{"formula": "Ca2 O5 Y2", "sg": "P3̄", "xc": "r²SCAN", "volume of the conventional unit cell (27 atoms) [Å³]": 392.3, "volume per atom [Å³]": 14.53}